Computed values

Within r²SCAN, intermetallic DyMn4Al8 (#139) is found to have a net moment without 4f moments of 0.00 μB per formula unit. Within r²SCAN, PmScNpO6 (P-31c) is found to have a net moment without 4f moments of 1 μB per formula unit and a magnetisation without 4f moments of 0.090 T. Within r2SCAN+rVV10, Pm2Br5 (P21/m) is found to have a net moment without 4f moments of 0.00 μB per formula unit.